Calculated properties

Formula & Space group & System & Functional & Remark & Result \\
\hline
Ba3Sn2P4 & P21/c & Si on P's site, site 4e at 0.47 0.07 0.28 & r²SCAN+rVV10 with HSE06 band edges & further charges may be stable & (0/-) CTL above the VBM 0.61 eV; (0/-) CTL below the CBM 0.74 eV \\
Ti$_{2}$GaC(0001) on tetragonal germanium dioxide (101) & - & - & r²SCAN+rVV10 & - & shortest nearest-neighbor distance across the interface 1.94 Å \\
Sr$_{3}$Ge$_{2}$B$_{6}$O$_{16}$ & P$\bar{1}$, triclinic & substitutional Be impurity at the B site, Wyckoff site 2i, x = 0.27, y = 0.74, z = 0.3 & r²SCAN with HSE06 band edges & further charges may be stable & ZPL (e⁻ capture at q = 0) 4.71 eV; Franck–Condon shift for electron capture at charge 0 1.40 eV; average phonon energy ⟨ħω⟩ for electron trapping at a defect of charge 0 96 meV; lower bound on the Huang–Rhys factor S for electron capture in charge state 0 14.6; classical ΔE$_{b}$ for nonradiative electron capture at charge 0 1.95 eV; vertical emission energy for radiative electron capture by the 0 state 3.31 eV \\
Sr2NpHfO6 & C2/m & - & r²SCAN+U & - & average Bader volume per Sr atom 17.1 Å3; average Bader volume per Np atom 16.1 Å3; average Bader volume per Hf atom 9.9 Å3; average Bader volume per O atom 14.7 Å3 \\
VCo$_{2}$Ga$_{3}$ & P4/mmm, tetragonal & - & DFT (r2SCAN) & - & magnitude of e²qQ/h at the Co site 32.8 MHz; maximum cobalt nuclear quadrupole resonance (NQR) frequency 7.04 MHz \\
Mg$_{2}$HgZnTeS$_{3}$ & Cm, monoclinic & - & DFT-PBEsol & - & polycrystalline longitudinal sound velocity 4.176 km s⁻¹; v$_{t}$ (polycrystal) 2.008 km s⁻¹; Debye temperature from elastic constants 231.6 K \\
NbRh & P4/mmm, tetragonal & - & BEEF-vdW & - & electronic density of states near the Fermi level (within about 0.2 eV) 0.869 states/eV per atom; average Fermi velocity 5.798 10⁵ m/s \\
Ag2SnSe3 & Imm2 & (010) surface, ending in AgSe over SnSe & r²SCAN+rVV10 & - & electron work function 5.11 eV \\
Li$_{2}$MgGeS$_{4}$ & Pmn2$_{1}$, orthorhombic & - & DFT (r2SCAN) & - & heat of formation -1.20 eV per atom \\
Ge(SeO$_{3}$)$_{2}$ & Pa$\bar{3}$, cubic & - & r²SCAN + SOC & - & spin splitting of the valence band 0.00 meV; k-linear spin-splitting coefficient of the valence band 0.00 eV Å; conduction-band spin splitting Δ$_{c}$ 0.00 meV; CB spin-splitting coefficient α 0.00 eV Å \\
CrPd6Au5 & P2/m & - & DFT (r2SCAN) & - & D(E$_{F}$) 0.72 per eV per atom \\
LaZnPO & P4/nmm, tetragonal & La-site vacancy & hybrid DFT (HSE06) & - & (0/-) CTL above the VBM 0.02 eV; (0/-) CTL below the CBM 1.42 eV; (-/2-) CTL above the VBM 0.07 eV; (-/2-) CTL below the CBM 1.36 eV; (2-/3-) CTL above the VBM 0.16 eV; (2-/3-) CTL below the CBM 1.27 eV \\
Er$_{3}$Co$_{11}$B$_{4}$ & P6/mmm, hexagonal & - & DFT (r2SCAN) & 4f moments left out & log-log slope of magnetic moment versus volume 1.30; K 185 GPa \\
Mg$_{2}$ZrPd$_{9}$ & P4/mmm, tetragonal & - & DFT (r2SCAN) & - & R(450 nm) 63 %; R(550 nm) 66 %; R(633 nm) 57 %; R(650 nm) 55 % \\
SrPdCuP2 & I-4m2 & - & DFT (r2SCAN) & - & elastic tensor component C$_{11}$ 168 GPa; elastic tensor component C$_{12}$ 61.7 GPa; elastic tensor component C$_{13}$ 72.1 GPa; elastic tensor component C$_{33}$ 176 GPa; elastic tensor component C$_{44}$ 69.2 GPa; elastic tensor component C$_{66}$ 39.1 GPa \\
CrNi6Ir & I4/mmm & - & DFT (r2SCAN) & - & principal EFG component V$_{zz}$ at the Cr site 1.71 ×10²¹ V/m²; EFG asymmetry parameter η at the Cr site 0.00; magnitude of e²qQ/h at the Cr site 6.19 MHz; maximum chromium nuclear quadrupole resonance (NQR) frequency 3.10 MHz \\
W2RhAl & I4/mmm & - & PBEsol+DMFT & - & long-time d-shell moment in the paramagnet (maximum over sites) 0.044 Bohr magnetons; max. instantaneous d moment 1.214 Bohr magnetons; quasiparticle mass renormalisation 1.031 \\
RbMgMnCl$_{5}$ & C2/c, monoclinic & - & r²SCAN+U+rVV10 & - & m$_{e}$* along c 1.9 m₀; electron effective mass along [010] 3.4 m₀; electron effective mass perpendicular to the bc plane 4.4 m₀ \\
Sc$_{2}$At$_{3}$ & C2/m, monoclinic & - & r²SCAN+rVV10 & - & distance between the nearest scandium and astatine atoms 2.94 Å; shortest Sc–Sc distance 3.03 Å \\
In5GaAs3P3 & P3m1 & - & DFT (r2SCAN) & without LO-TO splitting & top zone-centre optical mode 333 1/cm \\
Ba$_{4}$Sb$_{2}$N & I4/mmm, tetragonal & - & r²SCAN + SOC & - & m$_{L}$(N) with spins along the a direction -0.006 Bohr magnetons \\
perovskite HoScO$_{3}$ & - & - & DFT (r2SCAN) & 4f levels left out & energy above the hull (EAH) 21 meV atom⁻¹; mass density 7.08 g cm⁻³ \\
Sr4Nb2O9 & P63/m & - & r²SCAN + SOC & - & spin splitting of the valence band 0.00 meV; k-linear spin-splitting coefficient of the valence band 0.00 eV Å; conduction-band spin splitting Δ$_{c}$ 0.00 meV; CB spin-splitting coefficient α 0.00 eV Å \\
SnSO$_{4}$ & P$\bar{1}$, triclinic & - & r²SCAN+rVV10 shifted to the HSE06 gap & - & refractive index at 589 nm in a direction 39° from the b axis 1.86; refractive index at 51° from [001] at a wavelength of 589 nm 1.90; refractive index at 39° from [001] at a wavelength of 589 nm 1.92 \\
CaS & F-43m & - & Boltzmann equation in r²SCAN & - & wave-like tunneling fraction of the lattice thermal conductivity at 300 K from the Boltzmann transport equation with r2SCAN 0.92 %; highest-to-lowest directional ratio of lattice thermal conductivity κ$_{l}$ at 300 K obtained by solving the BTE with r2SCAN force constants 1.00; smallest principal value of the lattice thermal conductivity tensor at 300 K from the Boltzmann transport equation with r²SCAN 16.30 W m⁻¹ K⁻¹; average relative linewidth ⟨Γ/ω⟩ at 300 K from the r2SCAN phonon Boltzmann equation 1.23 %; κ$_{l}$,avg at T = 300 K (r²SCAN) 16.3 W m⁻¹ K⁻¹ \\
Mn3Cr3V2O16 & P1 & - & r²SCAN+U & - & G-modulus 73.4 GPa; Young's modulus E 185 GPa; Poisson's ratio 0.26; mass density 4.48 g cm⁻³; K 125 GPa; universal anisotropy index (5G_V/G$_{R}$ + K$_{V}$/K$_{R}$ − 6) 0.30 \\
Hf$_{4}$Mo & R$\bar{3}$m, rhombohedral & - & PET-OMat-S (machine-learned potential) & - & lowest q = 0 optical phonon frequency ν$_{opt}$ (minus sign if imaginary) 68.67 1/cm \\
Sc$_{2}$Ti$_{2}$O$_{7}$ & C2/m, monoclinic & - & AFQMC on the volume (with the RPA's size correction) & - & AFQMC bulk modulus 136 GPa; AFQMC equilibrium volume 13.02 Å^3/atom; volume correction ΔV/V from AFQMC -0.5 % \\
CsRb$_{2}$NbTe$_{4}$ & I$\bar{4}$2m, tetragonal & - & r²SCAN+rVV10 & - & electron effective mass for density of states calculations 0.94 m₀; conduction-band effective DOS at 300 K 2.3e+19 per cm³; energy separation to the next conduction band 0.02 eV; effective hole mass 1.1 m₀; valence-band density-of-states effective mass 0.98 m₀; effective density of states at the valence band edge at 300 K 2.4e+19 per cm³ \\
copper tantalum sulfide (100) on zinc aluminum selenide (001) & - & - & r²SCAN+rVV10 & - & shortest nearest-neighbor distance across the interface 2.36 Å \\
Li3AgSi2O6 & P21 & - & DFT-PBEsol & - & heat of formation -2.22 eV per atom \\
Sn$_{2}$GeSi & P$\bar{6}$m2, hexagonal & substitutional Sb impurity at the Si site, 1/8 substitution & DFT (r2SCAN) & doubtful & substitutional energy 0.37 eV \\